Simulation summary

Calculations on GdYO2 in P63/mmc with r²SCAN yield a gadolinium electric field gradient (Vzz) of -49.1 ×10²¹ V/m², a gadolinium electric field gradient (EFG) asymmetry parameter of 0.01, an absolute value of eQV_zz/h at the gadolinium nucleus of 1508 MHz, a maximum gadolinium nuclear quadrupole resonance (NQR) frequency of 754 MHz, an yttrium electric field gradient (Vzz) of 10.6 ×10²¹ V/m² and an yttrium electric field gradient (EFG) asymmetry parameter of 0.02.
Calculations on CeThS4 in P4/mmm with r2SCAN+SOC yield a valence-band spin splitting of 0.00 meV, a spin-splitting coefficient αVB of 0.00 eV Å, a spin splitting of the conduction band of 0.00 meV and a spin-splitting strength α in the conduction band of 0.00 eV Å.
With PET-OMat-S (machine-learned potential), we obtain for Fe2CoNi3 in P2/m a lowest q = 0 optical phonon frequency ν_opt (minus sign if imaginary) of 116.7 cm⁻¹.
Calculations on SrCo3(P2O7)2 in P21/c with r2SCAN+U yield a formation energy relative to the convex hull of 0.0 meV/atom and a mass per unit volume of 3.97 g/cc.
Calculations on Ca2Cu4ZnGa3 in P-4m2 with r²SCAN yield a spectral width of the hyperbolic regime of 0.00 eV and a mean interband ε″ (800–2500 nm) of 36.
Calculations on the (010) surface of SrBiO2I in Cmcm with r2SCAN+rVV10 yield a surface energy γ of 0.39 J/m^2.
Calculations on In2Ta3Se6 in R32 with r²SCAN (remark: metallic, and in good metals electrons carry most of the heat) yield a Pugh's ratio B/G of 1.18, a longitudinal sound velocity of 2.82 km s⁻¹, a speed of sound (transverse waves) of 1.78 km s⁻¹, a Debye-averaged speed of sound of 1.96 km s⁻¹, a Debye characteristic temperature of 200 K and a minimum lattice thermal conductivity of 0.42 W/mK.
With r2SCAN+U+rVV10, we obtain for Na2Fe3O6 in P-1 a magnetic moment per atom of 0.00 μB/atom.
Calculations on Ni2RhPt3 in Cmmm with r²SCAN yield a Rh atomic magnetic moment μ(Rh) of 0.98 Bohr magnetons.
With DD-RSH-CAM, we obtain for a silicon-for-boron substitution in α-Li3BO3 a (−/+) defect level above the top of the valence band of 6.99 eV and a (−/+) defect level below the bottom of the conduction band of 3.02 eV.
With r2SCAN+rVV10 shifted to the HSE06 gap, we obtain for C25H28N2O12S2 in P1 a long-wavelength refractive index of 1.75, an ε_inf of 3.08, a refractive index at 589 nm of 1.83, a zero-frequency electronic birefringence Δn(0) of 0.430, a birefringence (λ = 589 nm) of 0.552 and an Abbe number of 12.
With r²SCAN, we obtain for CaMn4S8 in R-3m a worst-axis ρ0λ of 78.1 ×10⁻¹⁶ Ω m² and a current spin polarization of 36 %.
Calculations on Li2Al2SSe3 in C2 with GGA-PBEsol (remark: without LO-TO splitting) yield a highest phonon wavenumber at q = 0 (without LO–TO splitting) of 411 cm⁻¹.
Calculations on the (101) surface of Y2Rh2Au in P4/mbm (10.1 Å film) with HSE yield a theoretical VBM–CBM gap of 0.00 eV.
Calculations on GeIrO4 in P-421m with r²SCAN yield a maximum magnetic moment on an individual atom of 0.25 Bohr magnetons, a magnetisation μ0M of 0.00 T and an energy gain of the FM state over the most stable alternative spin configuration of -22 meV per magnetic atom.
With r²SCAN, we obtain for TlP4N7 in Pmn21 an electron density-of-states effective mass of 1.5 m₀, a 300 K effective density of conduction-band states NC of 4.5e+19 cm^-3, an energy separation to the next conduction band of 0.10 eV, an effective mass of a hole (m*h) of 1.5 m₀, a hole density-of-states effective mass of 4.1 m₀ and an effective density of states in the valence band at 300 K of 2e+20 cm^-3.
Calculations on SrCa7Mn5Ti3O23 in P1 with r2SCAN+U yield a strontium electric field gradient (Vzz) of 3.94 ×10²¹ V/m², a strontium electric field gradient (EFG) asymmetry parameter of 0.61, an absolute value of eQV_zz/h at the strontium nucleus of 29.1 MHz and a maximum strontium nuclear quadrupole resonance (NQR) frequency of 4.69 MHz.
Calculations on KMoTeO6 in P-31c with r²SCAN yield an E_f of -1.68 eV/atom.
With PET-OMat-S (machine-learned potential), we obtain for Zr2TaIn in P4/mmm a lowest q = 0 optical phonon frequency ν_opt (minus sign if imaginary) of 111.0 cm⁻¹.
Calculations on RaEuTe2 in R-3m with HSE yield a theoretical Eg^dir of 1.72 eV.
Calculations on ramsdellite TiO2 in Pnma with r²SCAN yield a square root of the a-axis mean-square displacement of Ti at 298 K of 0.078 angstrom, an rms displacement u_rms of Ti along [010] at T = 298 K of 0.067 angstrom, an rms displacement of Ti along c at 298 K of 0.084 angstrom, a square root of the a-axis mean-square displacement of O at 298 K of 0.077 angstrom, an rms displacement u_rms of O along [010] at T = 298 K of 0.068 angstrom and an rms displacement of O along c at 298 K of 0.082 angstrom.
Calculations on IrO2 in P42/mnm with PBEsol+SOC yield a phonon cutoff energy of 95 meV.
With r²SCAN, we obtain for Bi2CuPdO6 in P21/c a formation energy relative to the convex hull of 60 meV/atom, an atomization energy per atom of 3.88 eV/atom, a mass per unit volume of 8.97 g/cc and a formation enthalpy with spin-orbit coupling of -0.828 eV/atom.
With DD-RSH-CAM, we obtain for chalcopyrite ZnSiAs2 (under 6 GPa) a theoretical VBM–CBM gap of 1.57 eV. In experiments on ZnSiAs2 (chalcopyrite, I-42d) at ambient pressure, the band gap is 1.7 eV (298 K).
Calculations on K2RhO2F in P-3m1 with GGA-PBEsol yield a lowest q = 0 optical phonon frequency ν_opt (minus sign if imaginary) of 102.1 cm⁻¹, an average high-frequency dielectric constant of 5.157, a polarization-averaged long-wavelength refractive index of 2.271 and a refractive index difference ne − no of -0.749.
Calculations on NbS2F2 in P-1 with r2SCAN+rVV10 yield an elastic stiffness C24 of 0.6 GPa, an elastic stiffness C25 of -2.7 GPa, an elastic stiffness C26 of 1.3 GPa, an elastic stiffness C34 of -0.8 GPa, an elastic stiffness C35 of 1.3 GPa and an elastic stiffness C36 of 2.0 GPa.
With r²SCAN, we obtain for BaSrCaAg in P4mm a calcium electric field gradient (EFG) asymmetry parameter of 0.00.
Calculations on Ge2PN3 in P21 with MACE-MPA-0 (machine-learned potential) yield an E_f of 0.37 eV/atom.
Calculations on BaSrSn in Pnma (evaluated at temperature T = 600 K) with r²SCAN yield a median free path ℓ of the phonons that carry heat of 7.9 nm, a median group velocity of heat-carrying phonons of 1.5 km s⁻¹ and a thermal-conductivity-weighted median phonon lifetime of 4.7 ps.
Calculations on Cs2HAsO4·2H2O in P21/c with HSE yield a theoretical VBM–CBM gap of 6.06 eV.
With r²SCAN, we obtain for FeNb5O14 in C2/m a magnetic moment per atom of 0.00 μB/atom.
With r2SCAN+rVV10, we obtain for Cs2HfCl4F2 in C2/m a number of 2p electrons per fluorine atom in filled states of 5.6 and a VBM-referenced center of mass of the occupied F 2p partial DOS of -2.91 eV.